According to r²SCAN, Na$_3$VOS$_3$ [Pnma] has an enthalpy of formation of -1.57 eV atom⁻¹. According to LDA, gray As [R-3m] (-1% uniaxial strain along [1-100]) has a minimum optical phonon frequency ω$_{min}$ at the Γ point (imaginary modes negative) of 160.7 1/cm. According to r²SCAN, HfZrO4 [Pc] has a lattice parameter a of 5.134 Å, a unit-cell parameter b of 5.204 Å, a lattice parameter c of 5.312 Å, a density ρ of 7.916 g cm⁻³, a nearest-neighbor distance averaged over all atoms of 2.081 Å and a β (conventional cell) of 99.43 deg. At the r²SCAN+SOC level, ScTe(110) surface [P4/nmm] (11.3 Å thick) shows a theoretical bandgap energy of 0.00 eV.